r²SCAN-L gives a neutral Zr vacancy in ZrAg2In in Fm-3m (32-atom cell, from the pure elements) (remark: doubtful: it includes the strain energy of another functional's geometry) an E<sub>form</sub> of 0.05 eV.
hybrid DFT (HSE06) predicts that the neutral calcium vacancy in Ga<sub>3</sub>Cu<sub>2</sub>Ca in P6/mmm (36-atom cell, from the pure elements) (remark: doubtful: it includes the strain energy of another functional's geometry) has an E<sub>form</sub> of 2.98 eV.
DFT-PBEsol predicts that the neutral zinc vacancy (site 3 of 4) in Zn<sub>8</sub>MoTa<sub>3</sub> in P3m1 (36-atom cell, from the pure elements) has an E<sub>form</sub> of 1.95 eV.
PET-OMat-S (machine-learned potential) gives a neutral B vacancy in Al3BN2P2 in P-4m2 (64-atom cell, from the pure elements) an E<sub>form</sub> of 2.03 eV.
r²SCAN+SOC gives a neutral Zn-on-Mg antisite (next to 8 Au and 4 Zn) in Mg2PdAu4Zn in P4/mmm (32-atom cell, from the pure elements) (remark: doubtful: it includes the strain energy of another functional's geometry) an E<sub>form</sub> of 0.76 eV.
PET-MAD-S 1.6 (machine-learned potential) predicts that a neutral silicon-on-molybdenum antisite (site 1 of 2) in Mo<sub>3</sub>Nb<sub>2</sub>Si<sub>10</sub> in Fmmm (45-atom cell, from the pure elements) has an E<sub>form</sub> of 4.33 eV.
r²SCAN+U predicts that the neutral oxygen vacancy in Ti<sub>2</sub>CaO<sub>4</sub> in Cmcm (site 4a at 0 0 0, O-rich) has an E<sub>form</sub> of 6.51 eV.
PET-OMat-S+D3(BJ) (machine-learned potential) predicts that a neutral strontium-on-bismuth antisite in Bi<sub>2</sub>Sr<sub>3</sub>Se<sub>6</sub> in R-3m (33-atom cell, from the pure elements) has an E<sub>form</sub> of -2.90 eV.
PET-OMat-S (machine-learned potential) gives the neutral selenium vacancy in Sc<sub>5</sub>Se<sub>4</sub> in I4/m (27-atom cell, Sc-rich) an E<sub>form</sub> of 1.23 eV.
DFT (LDA) gives a neutral I vacancy (site 1 of 2) in NaIn2BiI6 in R3 (30-atom cell, from the pure elements) (remark: doubtful: it includes the strain energy of another functional's geometry) an E<sub>form</sub> of 2.81 eV.
hybrid DFT (HSE06) gives a neutral Ga vacancy (4-fold site) in Ca2Pd4Ga3Sn in P-4m2 (30-atom cell, from the pure elements) (remark: doubtful: it includes the strain energy of another functional's geometry) an E<sub>form</sub> of 1.36 eV.
DFT (r2SCAN) gives the neutral oxygen vacancy (next to 3 Bi) in Bi<sub>2</sub>AgO<sub>3</sub>F in P2<sub>1</sub>/m (28-atom cell, from the pure elements) an E<sub>form</sub> of 3.45 eV.
SCAN+rVV10 gives a neutral magnesium-on-rhodium antisite in InRhZrMg in F-43m (32-atom cell, from the pure elements) (remark: doubtful: it includes the strain energy of another functional's geometry) an E<sub>form</sub> of 3.71 eV.
DFT (r2SCAN) gives the neutral sulfur vacancy in InCuSeS in I2<sub>1</sub>2<sub>1</sub>2<sub>1</sub> (S-rich) an E<sub>form</sub> of 2.30 eV.
PET-MAD-S 1.6 (machine-learned potential) predicts that a neutral Zr vacancy (next to 1 La and 11 Zr) in LaZr8 in I4/mmm (27-atom cell, Zr-rich) has an E<sub>form</sub> of 1.33 eV.
DFT-PBEsol gives a neutral cobalt-on-gallium antisite (site 2 of 3) in Ga<sub>3</sub>CoY<sub>4</sub> in Pmm2 (32-atom cell, from the pure elements) an E<sub>form</sub> of 1.27 eV.
vdW-DF-C09 predicts that a neutral C vacancy (next to 3 Nb and 1 Si) in NbSiC2 in Pmn21 (32-atom cell, from the pure elements) (remark: doubtful: it includes the strain energy of another functional's geometry) has an E<sub>form</sub> of 0.91 eV.
DFT (r2SCAN) predicts that the neutral manganese vacancy (site 2 of 2) in Mn<sub>3</sub>K<sub>2</sub>S<sub>4</sub> in P2/c (36-atom cell, from the pure elements) (remark: not the ground state) has an E<sub>form</sub> of 2.24 eV.
DFT (r2SCAN) predicts that a neutral Sn vacancy in BeSnP2 in I-42d (Sn-rich) (remark: ends as P on Sn's site beside a vacancy of P) has an E<sub>form</sub> of 2.27 eV.
DFT-PBEsol predicts that a neutral indium-on-scandium antisite in In<sub>3</sub>Sc<sub>2</sub> in P4/m (30-atom cell, Sc-rich) has an E<sub>form</sub> of 2.05 eV.
DFT (r2SCAN) predicts that a neutral In vacancy (site 1 of 4) in In4Al3As6Sb in Cm (42-atom cell, from the pure elements) (remark: doubtful) has an E<sub>form</sub> of 3.79 eV.
hybrid DFT (HSE06) gives a neutral Ga-on-In antisite (site 1 of 7) in In7GaAs5Sb3 in R3m (48-atom cell, from the pure elements) (remark: doubtful: it includes the strain energy of another functional's geometry) an E<sub>form</sub> of 0.09 eV.
r²SCAN+SOC gives the neutral tellurium vacancy (site 6 of 8) in ordered Sn<sub>0.5</sub>Ge<sub>0.5</sub>Te in Cm (48-atom cell, from the pure elements) (remark: doubtful: it includes the strain energy of another functional's geometry) an E<sub>form</sub> of 2.35 eV.
hybrid DFT (HSE06) predicts that the neutral strontium vacancy in Ga<sub>2</sub>AuRhSr in P4/nmm (30-atom cell, from the pure elements) (remark: doubtful: it includes the strain energy of another functional's geometry) has an E<sub>form</sub> of 3.65 eV.
PET-OMat-S (machine-learned potential) gives the neutral uranium vacancy in Ga<sub>3</sub>U in Pm-3m (32-atom cell, U-rich) an E<sub>form</sub> of 1.88 eV.
DFT (r2SCAN) predicts that the neutral nitrogen vacancy in AlTi<sub>4</sub>SiN<sub>2</sub> in P-6m2 (32-atom cell, from the pure elements) has an E<sub>form</sub> of 4.62 eV.
DFT (r2SCAN) gives the neutral titanium vacancy (next to 2 Ge, 8 Si and 4 Ti) in VTi<sub>3</sub>GeSi<sub>7</sub> in P2 (36-atom cell, from the pure elements) an E<sub>form</sub> of 3.94 eV.
DFT (r2SCAN) gives a neutral He interstitial in AuInSn in F-43m (24-atom cell, from the pure elements) an E<sub>form</sub> of 0.50 eV.
DFT (r2SCAN) predicts that a neutral tin self-interstitial in Sn<sub>3</sub>Pd<sub>4</sub>LaBa<sub>2</sub> in P-4m2 (30-atom cell, from the pure elements) has an E<sub>form</sub> of 1.11 eV.
hybrid DFT (HSE06) predicts that a neutral Kr interstitial in Hf6NS in P-31c (32-atom cell, from the pure elements) (remark: doubtful: it includes the strain energy of another functional's geometry) has an E<sub>form</sub> of 6.83 eV.
DFT-PBEsol predicts that a neutral fluorine self-interstitial in VSrNaF<sub>6</sub> in P312 (27-atom cell, from the pure elements) has an E<sub>form</sub> of -2.72 eV.
AM05 predicts that a neutral germanium-on-nickel antisite in NiGe<sub>2</sub> in Fm-3m (24-atom cell, Ni-rich) (remark: doubtful: it includes the strain energy of another functional's geometry) has an E<sub>form</sub> of 2.54 eV.